Simulation summary

With PBEsol+DMFT, we obtain for tetragonal LiCo2SbSe4 (space group No. 121) (-1.5% biaxial strain parallel to (001)) an electronic specific heat coefficient C_el/T of 39.928 mJ/(mol K²).
Calculations on a (001) slab of NiAu (ca. 14 Å thick, outermost gold exchanged for silver) with PBEsol+DMFT yield an electronic specific heat coefficient C_el/T of 15.772 mJ/(mol K²).
With PBEsol+DMFT, we obtain for cubic W3Ni (space group No. 223) an electronic specific heat coefficient C_el/T of 10.912 mJ/(mol K²).
Calculations on 1T-VSeS (space group P3m1) (1 + 1 superlattice) with PBEsol+DMFT yield an electronic specific heat coefficient C_el/T of 9.738 mJ/(mol K²).
With PBEsol+DMFT, we obtain for the (11-20) surface of CoCu2Al3 (space group P3m1) (5.4 Å film) an electronic specific heat coefficient C_el/T of 24.756 mJ/(mol K²).
With PBEsol+DMFT, we obtain for the (001) surface of NiCuTe (space group P4/nmm) (11.5 Å film) an electronic specific heat coefficient C_el/T of 6.822 mJ/(mol K²).
With PBEsol+DMFT, we obtain for B2 RhIn an electronic specific heat coefficient C_el/T of 4.502 mJ/(mol K²).
Calculations on orthorhombic LaRuNi (space group No. 74) with PBEsol+DMFT yield an electronic specific heat coefficient C_el/T of 8.538 mJ/(mol K²).
Calculations on a hexagonal YPd2Si(10-10) slab (space group No. 194) (film thickness 3.7 Å) with PBEsol+DMFT yield an electronic specific heat coefficient C_el/T of 5.520 mJ/(mol K²).
With PBEsol+DMFT, we obtain for orthorhombic TiGaSi (space group No. 63) an electronic specific heat coefficient C_el/T of 4.197 mJ/(mol K²).
Calculations on a tetragonal CsCo2P2(100) slab (space group No. 139) (film thickness 5.5 Å) with PBEsol+DMFT yield an electronic specific heat coefficient C_el/T of 14.965 mJ/(mol K²).
Calculations on triclinic Pd2CoNiSb8 (space group No. 2) (-0.75% biaxial strain parallel to (001)) with PBEsol+DMFT yield an electronic specific heat coefficient C_el/T of 13.25 mJ/(mol K²).